Calculated properties

Within LDA, NaLi2Sb (Fm-3m) is found to have a cell volume V (Z = 4) of 293.1 Å³. BiSO (I4/mmm) was studied in LDA, where its unit cell volume (Z = 4) equals 219.5 Å³ and its volume per atom equals 18.29 Å³. Within r2SCAN+rVV10, Ca5B3N6 (Im-3m) is found to have a unit cell volume of 392.6 Å³, a number of atoms in the cell of 28 and a volume per atom of 14.02 Å³. Ag3PO3 (R3c) was studied in PBEsol, where its unit-cell volume (hexagonal axes, Z = 6) equals 554.6 Å³. LuBa2PO6 (Fm-3m) was studied in vdW-DF2, where its volume of the conventional unit cell (Z = 4) equals 544.6 Å³. W2ZnCdO8 (P2) was studied in CHGNet 0.3.0 (machine-learned potential), where its cell volume V equals 149.3 Å³, its number of atoms in the cell equals 12 and its volume per atom equals 12.44 Å³. Within PBE+D3(BJ), orthorhombic As is found to have a cell volume of 173.4 Å³, a number of atoms in the cell of 8 and a volume per atom of 21.67 Å³. CdZnCa4Li2 (R-3m) was studied in PET-MAD-S 1.6 (machine-learned potential), where its unit cell volume (hexagonal axes) equals 662.8 Å³, its number of atoms in the cell equals 24 and its volume per atom equals 27.62 Å³. Within r2SCAN+rVV10, Sn4PbTe5 (I4/mmm) is found to have a unit cell volume of 649.0 Å³ and a number of atoms in the cell of 20. cavoite (V3CaO7) was studied in r2SCAN+U, where its volume of the conventional unit cell equals 573.8 Å³ and its number of formula units Z equals 4. Hg2Cd3S3Te2 (R3m) was studied in r²SCAN, where its cell volume (hexagonal axes, 30 atoms) equals 879.0 Å³ and its volume per atom equals 29.30 Å³. Ni2RuInC (P4/mmm) was studied in r²SCAN, where its cell volume (Z = 1) equals 60.54 Å³.